Simulation summary

Compound & Symmetry & System & Functional & Remark & Result \\
\hline
Bi$_{6}$TeO$_{12}$ & R$\bar{3}$, no. 148 & Bi vacancy, in the growth that favours it most & r2SCAN+rVV10 with HSE06 band edges & - & formation energy E$_{f}$ of the defect with charge +3 for a Fermi level at the top of the valence band 2.63 eV; formation energy E$_{f}$ of the defect with charge +2 for a Fermi level at the top of the valence band 2.71 eV; formation energy E$_{f}$ of the defect with charge +1 for a Fermi level at the top of the valence band 3.25 eV; formation energy E$_{f}$ of the defect with charge -3 for a Fermi level at the top of the valence band 7.43 eV \\
WMo$_{2}$ & P4/mmm, no. 123 & - & r2SCAN & - & volumetric mass density 13.23 g/cm3; average distance from each atom to its closest neighbor 2.733 Å; length of lattice vector a 3.156 Å; unit-cell edge length c 9.470 Å; average nearest-neighbor distance at the 8-coordinate W site 2.735 Å \\
NaAlP & C2/m & - & r2SCAN & - & ΔE$_{hull}$ 12 meV per atom; cohesion energy 3.28 eV per atom; volumetric mass density 2.08 g/cm3 \\
Na3In3IrO8 & R-3m & - & r2SCAN & - & saturation magnetic polarisation J$_{s}$ 0.060 T \\
Y2CS & P63/mmc & - & evGW0 from r2SCAN & - & smallest direct gap from eigenvalue self-consistent GW0 1.03 eV \\
La$_{2}$Pt$_{3}$AgAl$_{4}$ & P$\bar{4}$m2, no. 115 & - & r2SCAN & - & small-sphere absorption in water over the 400–700 nm range 27 μm²/μm³; small-sphere absorption in water over the 700–1350 nm range 5.2 μm²/μm³ \\
ordered Cd$_{0.5}$Zn$_{0.5}$SiP$_{2}$ & I$\bar{4}$, no. 82 & Ga substitutional on Si & r2SCAN, against HSE06's band edges & - & donor level below the CBM 1.93 eV; acceptor level position above E$_{v}$ 0.21 eV; trap depth of the deepest defect level, relative to the nearest band edge 0.21 eV \\
Ba$_{2}$ZnP$_{2}$ & Ibam, no. 72 & - & r2SCAN+rVV10 & - & average vibrational frequency of the barium atoms 83 1/cm; average vibrational frequency of the zinc atoms 143 1/cm; average vibrational frequency of the phosphorus atoms 207 1/cm \\
La2W2O9 & P-1 & (001) surface, ending in O over O and O & r2SCAN & - & tensile surface stress τ averaged over in-plane directions 1.1 N/m \\
Re$_{2}$AlB$_{2}$ & Cmmm, no. 65 & - & r2SCAN+rVV10 & - & volumetric mass density 13.30 g/cm3; energy relative to competing phases 164 meV per atom; cohesion energy 6.72 eV per atom; N(E$_{F}$) 0.26 per eV per atom \\
InAlSe2 & Cm & - & r2SCAN+rVV10 & - & electron effective mass m* 0.57 m0 \\
AgGeF$_{5}$ & C2/c, no. 15 & - & HSE06 & - & calculated bandgap 4.37 eV \\
Ag2 Mg1 Si1 Te4 & I-42m, tetragonal & neutral silver vacancy (V_Ag), Ag-rich & r2SCAN+rVV10 & - & E$_{f}$ (unrelaxed) 0.80 eV \\
chalcopyrite MgSnSb$_{2}$ & - & - & r2SCAN+SOC & The undoped crystal's own electrons and holes change the coefficient by 10 μV/K or more up to 10¹⁹ per cm³ at 900 K, and the second set's often at heavier doping and lower temperature too. Those values hang on the gap, and on giving electrons and holes the same relaxation time. r2SCAN usually makes a gap too narrow. HSE06 gives these bands a gap of 0.85 eV & undoped Seebeck coefficient α at 600 K (scattering rate ∝ DOS) -452 μV K⁻¹; undoped Seebeck coefficient α at 900 K (scattering rate ∝ DOS) -231 μV K⁻¹ \\
MnVF$_{6}$ & P$\bar{1}$, no. 2 & - & r2SCAN+U & - & spacing between the uppermost valence band and the next one of like spin 0.04 eV \\
LuMnGe2 & Cmmm & - & r2SCAN & - & average volume per atom 17.9 Å³ per atom \\
La$_{12}$Zn$_{5}$Sn & Immm, no. 71 & - & r2SCAN & - & partial DOS of La 5d states at E$_{F}$ per eV and La atom 1.07; partial DOS of La 4f states at E$_{F}$ per eV and La atom 0.11; partial DOS of Zn 3d states at E$_{F}$ per eV and Zn atom 0.015; partial DOS of Sn 5s states at E$_{F}$ per eV and Sn atom 0.026; partial DOS of Sn 5p states at E$_{F}$ per eV and Sn atom 0.46 \\
Sc$_{3}$Pd$_{4}$Cd & R$\bar{3}$m, no. 166 & - & r2SCAN & - & ω$_{p}$ 5.16 eV; rms band velocity at the Fermi level 5.45 ×10⁵ m/s; ρλ 10.7 ×10⁻¹⁶ Ω m²; minimum plasma frequency 5.13 eV; highest plasma frequency ω$_{p}$ in any direction 5.23 eV; ρ$_{0λ}$ along the best axis 10.6 ×10⁻¹⁶ Ω m² \\
alpha-PbO2-type GeO$_{2}$ & Pbcn, no. 60 & C substitutional on O, in the growth that favours it most & r2SCAN with HSE06 band edges & further charges may be stable & formation energy (E$_{F}$ = E$_{g}$/2) 4.08 eV \\
Cu6TaO8 & I422 & (110) surface & r2SCAN & - & surface energy γ 0.74 J m⁻² \\
LiSb$_{3}$O$_{4}$Cl$_{2}$ & Amm2, no. 38 & - & r2SCAN & - & total (electronic + ionic) dielectric constant 38.6 \\
Hg$_{2}$P$_{2}$O$_{7}$·2H$_{2}$O & P$\bar{1}$, no. 2 & - & r2SCAN & - & occupation n_2p per O atom 5.0; centre of gravity of the occupied O 2p states with respect to the top of the valence band -3.24 eV \\
Fe$_{3}$Pd$_{6}$Au & P2$_{1}$/m, no. 11 & - & r2SCAN & - & formation energy -0.12 eV per atom \\
Ca$_{8}$Al$_{3}$ & P$\bar{1}$, no. 2 & (001) surface, top layer half a layer of Ca, then 3 Ca & r2SCAN & - & work function φ 2.56 eV \\
Sr3CaN4H2 & P1 & - & PBEsol & - & speed of sound (longitudinal, polycrystalline) 4.542 km s⁻¹; polycrystalline shear wave velocity 2.508 km s⁻¹; elastic Debye temperature θ$_{D}$ 326.0 K \\
C$_{6}$H$_{12}$CuN$_{4}$OS$_{2}$ & Cc, no. 9 & - & r2SCAN+rVV10 & - & O quadrupolar coupling constant C$_{Q}$ (absolute value) 10.7 MHz; highest nuclear quadrupole resonance frequency of oxygen 2.91 MHz \\
BaAlTe$_{2}$F & P4/mmm, no. 123 & - & r2SCAN & - & density of states within about 0.2 eV of the Fermi energy 0.212 states/eV per atom; Voigt–Reuss–Hill shear modulus 34.90 GPa; isotropic Young's modulus in the Voigt–Reuss–Hill (VRH) scheme 85.80 GPa; elastic stiffness coefficient c$_{11}$ 97.52 GPa; elastic stiffness coefficient c$_{12}$ 29.98 GPa; elastic stiffness coefficient c$_{13}$ 30.48 GPa \\
SrV$_{2}$O$_{6}$ & C2/m, no. 12 & (010) surface, 3.6 Å film & PBEsol & - & calculated E$_{g}$ (direct) 2.486 eV \\
SrPtO$_{3}$ & Cmcm, no. 63 & - & r2SCAN & - & maximum phonon frequency 651 1/cm; highest LO phonon frequency at Γ 651 1/cm; first moment of the normalized phonon density of states 346 1/cm; Debye temperature from the first moment of the phonon density of states 663 K; width of the largest phonon bandgap 20 1/cm; zero-point vibrational energy (ZPVE) 64.3 meV per atom \\
amorphous In48Mg24Ga20Zn8 oxide & - & - & r2SCAN+rVV10 & a learned potential made the glass & gravimetric density 5.769 g/cm3; Young's modulus (Y) 112.749 GPa; average number of nearest neighbors per cation 5.020; average bond distance 2.065 Å; energy of formation ΔE$_{f}$ -2.038 eV per atom \\
Ir$_{2}$ZnGe & P4/mmm, no. 123 & - & r2SCAN & - & partial DOS of Ir 5d states at E$_{F}$ per eV and Ir atom 0.48; partial DOS of Zn 3d states at E$_{F}$ per eV and Zn atom 0.005; partial DOS of Ge 4s states at E$_{F}$ per eV and Ge atom 0.099; partial DOS of Ge 4p states at E$_{F}$ per eV and Ge atom 0.12 \\
InOF & P2$_{1}$/c, no. 14 & - & r2SCAN+D4 & doubtful & formation energy -2.31 eV per atom \\